Computed values

r2SCAN predicts that Ru<sub>2</sub>SrO<sub>4</sub> [Pnma] has a magnetic moment per formula unit of 0.00 μB.
r2SCAN predicts that CdNaKO<sub>2</sub> [C2/c] has a magnetic moment per formula unit of 0.00 μB.
r²SCAN+rVV10 gives rubidium tetrahydroborate (RbBH<sub>4</sub>) [Fm-3m] a magnetic moment per formula unit of 0.00 μB.
r2SCAN gives Ni<sub>6</sub>Fe<sub>2</sub>Hf<sub>9</sub> [P-31m] a magnetic moment per formula unit of 0.00 μB.
PBE+U predicts that MnLi<sub>3</sub>B<sub>3</sub>O<sub>7</sub> [P-1] has a magnetic moment per formula unit of 0.00 μB.
r2SCAN gives Ru<sub>2</sub>NaKO<sub>6</sub> [C2/c] (remark: not the ground state) a magnetic moment per formula unit of 2.0 μB.
PBE gives RuMo<sub>3</sub>Ba<sub>2</sub>P<sub>4</sub> [P4<sub>2</sub>/mcm] a magnetic moment per formula unit of 0.00 μB.
HSE06 gives Ir<sub>3</sub>Mn [Pm-3m] (remark: other calculations of this phase find no net moment) a magnetic moment per formula unit of 2.99 μB.
r2SCAN gives Mo<sub>2</sub>NiO<sub>7</sub> [R-3] (remark: the magnetic order is undecided) a magnetic moment per formula unit of 2.0 μB.
PBEsol predicts that Al<sub>6</sub>La [Cmmm] has a magnetic moment per formula unit of 0.00 μB.
r2SCAN predicts that Zn<sub>4</sub>Ni<sub>15</sub>As [P4/mmm] (remark: the magnetic order is undecided) has a magnetic moment per formula unit of 6.06 μB.
r²SCAN+rVV10 gives Pb<sub>2</sub>TlTe<sub>4</sub> [P-3m1] a magnetic moment per formula unit of 0.00 μB.
r2SCAN gives BaCuCO<sub>3</sub>F<sub>2</sub> [Pbcm] a magnetic moment per formula unit of 1.00 μB.
PBEsol gives BFN (Ba<sub>2</sub>FeNbO<sub>6</sub>) [I4/mmm] (remark: another spin order may be lower) a magnetic moment per formula unit of 4.87 μB.
r²SCAN+D4 gives Hg<sub>7</sub>O<sub>6</sub>F<sub>2</sub> [C2] a magnetic moment per formula unit of 0.00 μB.
LDA gives Sn<sub>2</sub>Au<sub>3</sub>Co<sub>3</sub> [R-3m] (remark: another spin order may be lower) a magnetic moment per formula unit of 3.40 μB.
r²SCAN+rVV10 gives PtPoO<sub>4</sub> [P2/c] a magnetic moment per formula unit of 0.00 μB.
r²SCAN+rVV10 gives CrLa<sub>3</sub>SbN<sub>3</sub> [P6<sub>3</sub>/m] a magnetic moment per formula unit of 0.00 μB.
HSE06 gives BiMn<sub>2</sub>S [R-3m] (remark: another spin order may be lower) a magnetic moment per formula unit of 9.4 μB.
r²SCAN+D4 gives Hg3MoO6 [R3m] a magnetic moment per formula unit of 0.00 μB.
r²SCAN+U predicts that CoNaRbO<sub>3</sub> [C2/c] has a magnetic moment per formula unit of 0.00 μB.
HSEsol gives Cs2RbNbSe4 [Cmc21] a magnetic moment per formula unit of 0.00 μB.
r2SCAN gives yttrium trifluoride (YF<sub>3</sub>) [I-4] a magnetic moment per formula unit of 0.00 μB.
r2SCAN predicts that Ti<sub>7</sub>Mg<sub>2</sub>O<sub>15</sub> [P2<sub>1</sub>/m] has a magnetic moment per formula unit of 2.00 μB.
r2SCAN predicts that Th3Pd5-type Y<sub>3</sub>Si<sub>5</sub> has a magnetic moment per formula unit of 0.00 μB.
vdW-DF2 predicts that RhK<sub>3</sub>O<sub>4</sub> [I4/mmm] (remark: another spin order may be lower) has a magnetic moment per formula unit of 2.0 μB.
r²SCAN+rVV10 gives bismuth indate (BiInO<sub>3</sub>) [Pnma] a magnetic moment per formula unit of 0.00 μB.
HSE06 gives Ir2CoAl [P3m1] (remark: doubtful: the cells may be in different spin or electronic states, so their differences needn't come from the stated change; another spin order may be lower) a magnetic moment per formula unit of 1.06 μB.
r²SCAN+rVV10 gives In<sub>3</sub>ICl<sub>2</sub> [C2/m] a magnetic moment per formula unit of 0.00 μB.
r2SCAN predicts that Os<sub>2</sub>La<sub>7</sub>Ca<sub>11</sub> [Amm2] has a magnetic moment per formula unit of 0.00 μB.
r2SCAN predicts that Pt<sub>7</sub>MnGe<sub>2</sub> [I4/mmm] has a magnetic moment per formula unit of 0.00 μB.
PBEsol+SOC gives CoAg<sub>2</sub>SiTe<sub>4</sub> [I-4] (remark: not the ground state) a magnetic moment per formula unit of 2.89 μB.